Computed values

Within DFT (PBEsol), TiNbCu2 (P2/m) is found to have a volume of the unit cell (8 atoms) of 112.8 Å³ and a volume per atom of 14.10 Å³.
Mg2Co3O8 (P-1) was studied in r2SCAN+U, where its volume of the unit cell (13 atoms) equals 125.8 Å³.